compound & space group & case & theory & work function [eV] \\
\hline
CoScC$_{2}$ (211) surface & P4/nmm & treated as non-magnetic & DFT (r2SCAN) & 3.78 \\
Ga$_{2}$PdRu (110) surface & P4/mmm & 6.5 Å thick film & HSEsol & 4.83 \\
CsCl-type RhMn (110) surface & - & - & DFT (r2SCAN) & 4.57 \\
MgRh2Si & Fm-3m & (110) surface & DFT (r2SCAN) & 4.37 \\
YbNaP$_{2}$S$_{6}$ (001) surface & P-1 & terminated by S over S and NaYb & r²SCAN+rVV10 & 5.08 \\
RuZr$_{5}$Sb$_{2}$ (210) surface & Pbcn & - & DFT-PBEsol & 3.91 \\
Ti$_{4}$CO (101) surface & I4$_{1}$md & terminated by O over Ti and Ti$_{2}$O & DFT (r2SCAN) & 3.52 \\
PrRe4Si2 & Cmmm & (001) surface, ending in Re2Si2 over PrRe2 & DFT (r2SCAN) & 4.98 \\
PbRu$_{4}$Sc$_{5}$ (001) surface & P4/mmm & - & DFT (r2SCAN) & 4.00 \\
AlRuFe$_{2}$Sc$_{2}$ (100) surface & Cmcm & - & DFT (r2SCAN) & 3.94 \\
Fe$_{3}$Sr$_{8}$N$_{8}$ (100) surface & C2/m & terminated by half a plane of Sr over SrN & DFT (r2SCAN) & 2.59 \\
Hf3Zr2Fe2 & C2/m & (001) surface, ending in Hf over Fe & DFT (r2SCAN) & 3.21 \\
Zr2TiN & P63/mmc & (10-10) surface, 11.0 Å film & hybrid DFT (HSE06) & 3.36 \\
Hf2GaN & R-3m & (10-11) surface, ending in half a plane of Ga over Hf & DFT (r2SCAN) & 3.96 \\
La$_{3}$Ge$_{3}$Cl$_{2}$ (001) surface & C2/m & terminated by Ge over Cl & r²SCAN+rVV10 & 3.65 \\
Pd7Ga3 & C2/m & (11-2) surface, ending in Pd2Ga over Pd & DFT (r2SCAN) & 4.73 \\